DFT results

Formula; Space group; Theory; Remark; Pugh ratio (K/G); Speed of sound (longitudinal) [km s⁻¹]; Sound velocity vT (shear mode) [km s⁻¹]; vm [km s⁻¹]; θD [K]; Lower limit of lattice thermal conductivity [W/m·K]
BaRu4As12; Im-3; r2SCAN; metallic, and in good metals electrons carry most of the heat; 1.60; 5.64; 3.29; 3.65; 410; 0.97
Y4O4Se3; Amm2; r2SCAN; -; 2.58; 5.14; 2.60; 2.91; 331; 0.84
EuNiGe3; I4mm; r2SCAN; metallic, and in good metals electrons carry most of the heat; 1.90; 4.45; 2.48; 2.76; 311; 0.75
Ta5Nb4; Fmmm; r2SCAN; metallic, and in good metals electrons carry most of the heat; 3.68; 4.46; 1.99; 2.25; 255; 0.68
Y3Ru2Ag; P4/mmm; r2SCAN; metallic, and in good metals electrons carry most of the heat; 2.26; 4.40; 2.32; 2.60; 280; 0.66
Rb2Te2; P-62m; r2SCAN+rVV10; -; 2.13; 2.46; 1.32; 1.47; 122; 0.22
SrNiPdIn5; Imm2; r2SCAN; metallic, and in good metals electrons carry most of the heat; 2.03; 3.80; 2.07; 2.31; 242; 0.55
AgCuInGaSe4; I-4; r2SCAN+rVV10; -; 3.13; 3.96; 1.88; 2.11; 217; 0.51